{"formula": "NiZnO2", "sg": "R-3m", "xc": "LDA", "remark": "other calculations of this phase find no net moment", "magnetic moment [μB/formula unit]": 1.81}
{"formula": "Li5MgPd3GeSb2", "sg": "Imm2", "xc": "r2SCAN+rVV10", "magnetic moment [μB/formula unit]": 0.00}
{"formula": "BaYZn2Ge2", "sg": "P63/mmc", "xc": "r2SCAN", "magnetic moment [μB/formula unit]": 0.65}
{"formula": "FePt2Ni8", "sg": "C2/m", "xc": "HSE06", "magnetic moment [μB/formula unit]": 10.18}
{"formula": "CuCd2(PO4)2", "sg": "P-1", "xc": "r2SCAN", "magnetic moment [μB/formula unit]": 0.00}
{"formula": "copper diselenite (CuSe2O5)", "sg": "C2/c", "xc": "rev-vdW-DF2", "remark": "not the ground state", "magnetic moment [μB/formula unit]": 1.00}
{"formula": "La2NiBi6", "sg": "P-4m2", "xc": "PBEsol", "magnetic moment [μB/formula unit]": 0.00}
{"formula": "Li5TaO5", "sg": "C2/m", "xc": "HSE06", "magnetic moment [μB/formula unit]": 0.00}
{"formula": "LaMgPb", "sg": "P-62m", "xc": "PBE", "magnetic moment [μB/formula unit]": 0.00}
{"formula": "CaFeO2", "sg": "P-421m", "xc": "r2SCAN+U", "magnetic moment [μB/formula unit]": 0.00}
{"formula": "Fe3NiSb3As5", "sg": "Pm", "xc": "AM05", "remark": "another spin order may be lower", "magnetic moment [μB/formula unit]": 0.94}
{"formula": "AgNO3", "sg": "R3c", "xc": "r2SCAN+rVV10", "magnetic moment [μB/formula unit]": 0.00}
{"formula": "Sr3NpZr2N6", "sg": "C2/m", "xc": "r2SCAN", "magnetic moment [μB/formula unit]": 0.00}
{"formula": "Ba23Sr6CuO30", "sg": "P1", "xc": "r2SCAN", "remark": "the magnetic order is undecided", "magnetic moment [μB/formula unit]": 1.00}
{"formula": "Li4MgReO6", "sg": "C2", "xc": "r2SCAN", "magnetic moment [μB/formula unit]": 0.00}
{"formula": "LaSbF6", "sg": "Cm", "xc": "PBE0", "magnetic moment [μB/formula unit]": 0.00}
{"formula": "Sr5Sn2Ge", "sg": "Ima2", "xc": "r2SCAN", "magnetic moment [μB/formula unit]": 0.00}
{"formula": "CsGdZnSe3", "sg": "Cmcm", "xc": "r2SCAN+rVV10", "magnetic moment [μB/formula unit]": 0.00}
{"formula": "Cs12Pb11SnBr24Cl12", "sg": "C2/m", "xc": "HSEsol", "magnetic moment [μB/formula unit]": 0.00}
{"formula": "HfPd2Cd", "sg": "Fm-3m", "xc": "r2SCAN", "magnetic moment [μB/formula unit]": 0.00}
{"formula": "PrCo4B4", "sg": "P42/n", "xc": "PBE", "remark": "4f moments left out", "magnetic moment [μB/formula unit]": 0.00}
{"formula": "TaVSe5", "sg": "I4mm", "xc": "PBE", "magnetic moment [μB/formula unit]": 0.36}
{"formula": "CeN", "sg": "Fm-3m", "xc": "r2SCAN", "remark": "the magnetic order is undecided", "magnetic moment [μB/formula unit]": 0.69}
{"formula": "Na5Nd4Si4O16F", "sg": "I-4", "xc": "r2SCAN", "remark": "4f moments left out", "magnetic moment [μB/formula unit]": 0.00}